Computed values

Compound & Symmetry & Case & Functional & Result & expt. \\
\hline
Co1 Ni1 Sc3 & Pmmn & - & DFT-r2SCAN & modulus of elasticity in shear 31.8 GPa; E-modulus 85.5 GPa; Poisson's ratio σ 0.34; crystallographic density D$_{x}$ 4.74 g/cm3; bulk modulus B 90.2 GPa; universal anisotropy index (5G_V/G$_{R}$ + K$_{V}$/K$_{R}$ − 6) 0.85 & - \\
As1 Cd1 P1 & I2$_{1}$2$_{1}$2$_{1}$ & - & GW (G₀W₀@r²SCAN) & theoretical smallest valence-to-conduction band separation at the same k-point 1.77 eV; quasiparticle residue at the top of the valence band 0.77; quasiparticle residue at the bottom of the conduction band 0.79; theoretical band-gap energy (incl. SOC) 1.17 eV; theoretical min. direct gap (incl. SOC) 1.77 eV & - \\
ZnIn2GeN4 & I-42m & - & DFT-r2SCAN & rms atomic displacement of zinc per Cartesian direction at 0 K 0.042 angstrom; rms atomic displacement of indium per Cartesian direction at 0 K 0.033 angstrom; rms atomic displacement of germanium per Cartesian direction at 0 K 0.034 angstrom; rms atomic displacement of nitrogen per Cartesian direction at 0 K 0.051 angstrom & - \\
I6 Na1 U1 & C2 & - & r²SCAN+U & modulus of elasticity in shear 3.6 GPa; E-modulus 9.2 GPa; Poisson's ratio σ 0.28; crystallographic density D$_{x}$ 4.67 g/cm3; bulk modulus B 6.6 GPa; universal anisotropy index (5G_V/G$_{R}$ + K$_{V}$/K$_{R}$ − 6) 0.50 & - \\
Cs1 H1 I1 K1 O1 & P2$_{1}$/m & - & r²SCAN+rVV10 & number of electrons in occupied 5p states per Cs atom 6.0; VBM-referenced center of mass of the occupied Cs 5p partial DOS -7.26 eV; number of electrons in occupied 3p states per K atom 6.0; VBM-referenced center of mass of the occupied K 3p partial DOS -11.94 eV; number of electrons in occupied 2p states per O atom 5.2; VBM-referenced center of mass of the occupied O 2p partial DOS -1.19 eV & - \\
Hf1 Se3 Tl2 & P2$_{1}$/m & (10$\bar{1}$) facet, outermost layer Tl, subsurface Se & r²SCAN+rVV10 & specific surface energy 0.3 J m⁻² & - \\
cubic BAs & F-43m & - & HSE06+D3 & theoretical smallest valence-to-conduction band separation at the same k-point 4.15 eV; theoretical band-gap energy (incl. SOC) 1.72 eV; crystallographic density D$_{x}$ 5.40 g/cm3; energy relative to competing phases -17 meV per atom & smallest direct gap = 4.12 eV (298 K, ellipsometry), band gap = 1.82 eV (zincblende), density = 5.22 g/cm³ (zincblende, 300 K) \\
Pb4ZnS5 & I-4m2 & - & PBEsol+U & hole effective mass (harmonic mean over directions) 0.646 m₀ & - \\